YHSe in P-6m2, hexagonal, at T = 600 K
functional: r²SCAN
median phonon MFP for thermal transport: 24 nm
median velocity of the phonons responsible for heat conduction: 2.7 km s⁻¹
τ_median of heat-conducting phonons: 8.8 ps

HfRuIrAl in F-43m, cubic, at T = 300 K
functional: r²SCAN
median phonon MFP for thermal transport: 84 nm
median velocity of the phonons responsible for heat conduction: 2.8 km s⁻¹
τ_median of heat-conducting phonons: 29 ps

Ba4Te3Se in Pmmm, orthorhombic, at T = 300 K
functional: r2SCAN+rVV10
median phonon MFP for thermal transport: 27 nm
median velocity of the phonons responsible for heat conduction: 1.6 km s⁻¹
τ_median of heat-conducting phonons: 14 ps

Sr3AlP3 in Pnma, orthorhombic, at T = 600 K
functional: r2SCAN+rVV10
median phonon MFP for thermal transport: 12 nm
median velocity of the phonons responsible for heat conduction: 2.3 km s⁻¹
τ_median of heat-conducting phonons: 5.3 ps

TbSF in P4/nmm, at 300 K
functional: r²SCAN
median phonon MFP for thermal transport: 23 nm
median velocity of the phonons responsible for heat conduction: 2.8 km s⁻¹
τ_median of heat-conducting phonons: 8.0 ps

SrAl2Te2Se2 in Cccm, at 600 K
functional: r2SCAN+rVV10
median phonon MFP for thermal transport: 4.4 nm
median velocity of the phonons responsible for heat conduction: 1.8 km s⁻¹
τ_median of heat-conducting phonons: 2.5 ps

Sc4Se5S in C2/m, monoclinic, at T = 600 K
functional: r²SCAN
median phonon MFP for thermal transport: 14 nm
median velocity of the phonons responsible for heat conduction: 2.2 km s⁻¹
τ_median of heat-conducting phonons: 6.1 ps

Ba2CaBi2 in Cmc21, at 300 K
functional: r2SCAN+rVV10
median phonon MFP for thermal transport: 20 nm
median velocity of the phonons responsible for heat conduction: 1.2 km s⁻¹
τ_median of heat-conducting phonons: 15 ps

Cu3VTe2S2 in Cmm2, orthorhombic, at T = 300 K
functional: r²SCAN
median phonon MFP for thermal transport: 110 nm
median velocity of the phonons responsible for heat conduction: 1.9 km s⁻¹
τ_median of heat-conducting phonons: 57 ps

Na4ScSbO6 in C2, monoclinic, at T = 600 K
functional: r²SCAN
median phonon MFP for thermal transport: 13 nm
median velocity of the phonons responsible for heat conduction: 3.9 km s⁻¹
τ_median of heat-conducting phonons: 3.1 ps

ScSbSe3 in P21/m, monoclinic, at T = 600 K
functional: r2SCAN+rVV10
median phonon MFP for thermal transport: 29 nm
median velocity of the phonons responsible for heat conduction: 2.0 km s⁻¹
τ_median of heat-conducting phonons: 14 ps

La2FeSbO7 in Imma, orthorhombic, at T = 300 K
functional: r2SCAN+U
median phonon MFP for thermal transport: 18 nm
median velocity of the phonons responsible for heat conduction: 3.0 km s⁻¹
τ_median of heat-conducting phonons: 5.2 ps